First-principles data

| compound | space group | functional | absolute value of eQV_zz/h at the iodine nucleus [MHz] | highest nuclear quadrupole resonance frequency of iodine [MHz] | principal component of the electric field gradient at the oxygen site [×10²¹ V/m²] | ηQ(O) | absolute value of eQV_zz/h at the oxygen nucleus [MHz] | highest nuclear quadrupole resonance frequency of oxygen [MHz] |
|---|---|---|---|---|---|---|---|---|
| rhombohedral MnIO2 | No. 166 | r²SCAN+U | 2067 | 620 | 5.81 | 0.00 | 3.60 | 1.08 |